Computed values

Cs$_2$SiTe$_2$S (C2/m) by r²SCAN+rVV10 -> elastic constant (C44) 3.6 GPa, elastic constant (C55) 8.7 GPa, elastic constant (C66) 1.7 GPa, elastic constant (C15) 4.5 GPa, elastic constant (C25) -1.9 GPa, elastic constant (C35) -4.1 GPa